CaLaCr2O6 in Pmn21 by r2SCAN+U -> mh* along b 7.5 m_0, effective mass of holes in the c direction 8.8 m_0, hole effective mass along [100] 9.2 m_0
KNiCl3 in P63/mmc by r2SCAN+U -> basal-plane hole effective mass 2.9 m_0, effective mass of holes in the c direction 7.1 m_0
orthorhombic GdCl3 in Cmcm by r2SCAN+rVV10 -> effective mass of holes in the c direction 0.55 m_0, hole effective mass along [100] 3.6 m_0, mh* along b 4.1 m_0
tetragonal TbHoO2Br2 in P4mm by r2SCAN+rVV10 -> basal-plane hole effective mass 2.2 m_0, effective mass of holes in the c direction 1.2 m_0
monoclinic Cu2TiS3 in C2/m by r²SCAN -> mh* (9° from c*) 0.73 m_0, mh* along b 0.89 m_0, hole effective mass at 9 degrees from the crystallographic a direction 1.1 m_0
monoclinic K2Ag2TeO6 in C2/m by r²SCAN -> hole effective mass along [100] 4.1 m_0, mh* along b 5.4 m_0
monoclinic RbGaBr3 in P21/c by r2SCAN+rVV10 -> hole effective mass at 15 degrees from the crystallographic a direction 4.0 m_0, mh* (15° from c*) 5.4 m_0, mh* along b 9.1 m_0
trigonal ordered CsRb0.5K0.5TeO3 in P-3m1 by r²SCAN -> basal-plane hole effective mass 31 m_0, effective mass of holes in the c direction 1.9 m_0
orthorhombic CsEr2Ag3Te5 in Cmcm by r2SCAN+rVV10 -> hole effective mass along [100] 0.18 m_0, effective mass of holes in the c direction 0.61 m_0, mh* along b 1.4 m_0
monoclinic Na2CuPt2O6 in C2/m by r²SCAN -> mh* along b 14 m_0, hole effective mass at 15 degrees from the crystallographic a direction 43 m_0, mh* (15° from c*) 50 m_0
monoclinic C18H18OSi in P21 by r2SCAN+rVV10 -> mh* along b 6.0 m_0, effective hole mass mh along the reciprocal axis a* 7.4 m_0, effective mass of holes in the c direction 16 m_0
rhombohedral Sr3V(BO3)3 in R-3 by r2SCAN+U -> basal-plane hole effective mass 45 m_0, effective mass of holes in the c direction 41 m_0
monoclinic Sr3Cu3(PO4)4 in P21/c by r²SCAN -> mh* along b 1.7 m_0, hole effective mass along [100] 39 m_0
monoclinic Ac5Ta2O12 in C2/m by r²SCAN -> mh* along b 4.8 m_0
rhombohedral LuBi(BO3)2 in R-3 by r²SCAN -> basal-plane hole effective mass 1.8 m_0, effective mass of holes in the c direction 3.0 m_0
monoclinic ordered Na1.5Li0.5SnO3 in C2/m by r²SCAN -> mh* (8° from c) 4.8 m_0, mh* along b 6.8 m_0, effective mass of holes at 8° to the bc-plane normal 8.8 m_0
monoclinic BaMg3GeN4 in Cm by r²SCAN -> mh* along b 0.82 m_0, hole effective mass at 4 degrees from the crystallographic a direction 5.1 m_0, mh* (4° from c*) 47 m_0
tetragonal ordered TlIn0.5Ga0.5Se2 in I-4 by r2SCAN+rVV10 -> basal-plane hole effective mass 0.64 m_0, effective mass of holes in the c direction 1.4 m_0
hexagonal In3PO4 in P63 by r²SCAN -> basal-plane hole effective mass 5.8 m_0, effective mass of holes in the c direction 0.20 m_0
monoclinic RbTmSiSe4 in P21/m by r2SCAN+rVV10 -> mh* along b 0.34 m_0, hole effective mass along [100] 5.0 m_0, effective mass of holes along c* 5.9 m_0
monoclinic ZnPuF6·3H2O in C2/c by r²SCAN -> hole effective mass at 3 degrees from the crystallographic a direction 17 m_0, mh* (3° from c*) 26 m_0, mh* along b 31 m_0
CuAu-ordered GaAs0.5P0.5 by r²SCAN -> basal-plane hole effective mass 0.38 m_0, effective mass of holes in the c direction 0.40 m_0
triclinic SrAsO3 in P1 by r²SCAN -> hole effective mass at 5° from the b axis 2.4 m_0, hole effective mass at 7 degrees from the crystallographic a direction 11 m_0
monoclinic Fe9Al15O32 in C2 by r2SCAN+U -> mh* along b 18 m_0
trigonal Ca2GeBr6 in P-31m by r2SCAN+rVV10 -> basal-plane hole effective mass 1.8 m_0, effective mass of holes in the c direction 1.0 m_0
trigonal CsNBr in P-3m1 by r2SCAN+rVV10 -> basal-plane hole effective mass 9.8 m_0, effective mass of holes in the c direction 1.3 m_0
CuAu-ordered GaAlN2 in P-4m2 by r²SCAN -> basal-plane hole effective mass 0.97 m_0, effective mass of holes in the c direction 1.4 m_0
monoclinic KCuCoBr5 in C2/c by r2SCAN+U+rVV10 -> mh* (19° from c) 7.2 m_0, effective mass of holes at 19° to the bc-plane normal 12 m_0, mh* along b 25 m_0
monoclinic PrSc3(BO3)4 in C2/c by r²SCAN -> mh* along b 1.9 m_0, hole effective mass at 7 degrees from the crystallographic a direction 3.6 m_0, mh* (7° from c*) 10 m_0
orthorhombic Mg2PaOsO8 in Cmmm by r²SCAN -> effective mass of holes in the c direction 0.81 m_0, hole effective mass along [100] 6.2 m_0, mh* along b 6.4 m_0
orthorhombic ordered Sr0.5Ca0.5Ga2O4 in Imm2 by r²SCAN -> mh* along b 14 m_0, effective mass of holes in the c direction 28 m_0, hole effective mass along [100] 39 m_0
monoclinic Cs2Cu2MnCl6 in C2/m by r2SCAN+U+rVV10 -> mh* along b 1.4 m_0, mh* (16° from c) 5.8 m_0, effective mass of holes at 16° to the bc-plane normal 22 m_0